First-principles data

| Compound | Symmetry | Method | ρ_calc [g/cm3] | Energy relative to competing phases [meV per atom] | Cohesive energy [eV/atom] | experimental value |
|---|---|---|---|---|---|---|
| Na3AlAs2 | Ibam, orthorhombic | r²SCAN+rVV10 | 2.88 | -40 | 2.86 | density 2.8 g/cm³ (orthorhombic, calculated from lattice parameters, X-ray) |